DFT results

* RuAl(110) on Mo2N(101) (anti-anatase structure): r2SCAN+rVV10 (remark: the interface didn't stay intact; this method failed its lab check) work of separation 4.00 J/m², work of adhesion (at most twice the metal's surface energy) 4.00 J/m², contact angle 61 degrees
* hexagonal Zr₃Ir₂PtZn₃ [P6̄2m, #189]: r2SCAN quadrupole coupling size (Zn) 4.94 MHz, highest NQR line (Zn) 1.47 MHz
* rhombohedral SrNiF₆ [R3̄m, #166], at 8 GPa: HSE06+BSE energy of the lowest bright exciton 3.019 eV
* half-Heusler TiCoSb [F-43m]: PBE+U bulk modulus 143 GPa
* trigonal BaPtSbO₆ [P312, #149]: r2SCAN elastic constant (C11) 191 GPa, elastic constant (C12) 104 GPa, elastic constant (C13) 56.9 GPa, elastic constant (C33) 109 GPa, elastic constant (C44) 33.4 GPa, elastic constant (C15) 15.3 GPa
* Fe6Si [R-3m]: PBEsol electron phonon coupling lambda (carriers by spin, minority) 0.26, transport electron phonon coupling (carriers by spin, minority) 0.23
* Cu3VSe2Te2 [R3m]: r2SCAN formation energy -0.44 eV per atom
* orthorhombic BaLu₂O₄ [Cmcm, #63], at T = 600 K: r2SCAN frequency below which heat is carried (50%) 68 cm-1, frequency below which heat is carried (90%) 156 cm-1
* tetragonal ordered Mg₀.₅Zn₀.₅S [P4̄m2, #115]: r2SCAN mean on site force constant (Mg) 120 N/m, mean on site force constant (Zn) 103 N/m, mean on site force constant (S) 141 N/m
* cubic K₄Al₃Si₃O₁₂Cl [P4̄3n, #218], at T = 600 K: r2SCAN frequency below which heat is carried in 100 nm grains (50%) 69 cm-1, frequency below which heat is carried in 100 nm grains (90%) 484 cm-1
* Sc4SiN2S [P-6m2]: r2SCAN mean Bader charge (Sc) 1.68 e, mean Bader charge (Si) -1.35 e, mean Bader charge (N) -1.98 e, mean Bader charge (S) -1.41 e
* rhombohedral Ca₂RhGa₃ [R3̄m, #166]: r2SCAN unscreened plasma energy of free electrons 5.05 eV, least unscreened plasma energy over polarisations 4.70 eV, lowest plasmon 13.59 eV, plasmonic quality −ε1/ε2 at 633 nm 0.56, sunlight absorbed by an opaque piece 35 %, daylight through a 10 nm film 36 %
* triclinic C₂₈H₂₂N₂Nd₂O₁₈ [P1̄, #2]: r2SCAN+rVV10 elastic constant (C45) -15.0 GPa, elastic constant (C46) 3.5 GPa, elastic constant (C56) -8.6 GPa
* P4/nmm SrHCl(001) on Cmce LaOS(111), fit 2: r2SCAN+rVV10 with HSE06 band edges valence offset (film less substrate) -3.21 eV, conduction offset (film less substrate) -0.682 eV
* orthorhombic KNiPaS₃ [Cmcm, #63]: r2SCAN elastic constant (C44) 7.4 GPa, elastic constant (C55) 32.2 GPa, elastic constant (C66) 22.4 GPa
* Nb2PTe2 [R-3m]: r2SCAN+rVV10 elastic constant (C11) 139 GPa, elastic constant (C12) 39.3 GPa, elastic constant (C13) 21.3 GPa, elastic constant (C33) 44.8 GPa, elastic constant (C44) 8.8 GPa, elastic constant (C14) -4.0 GPa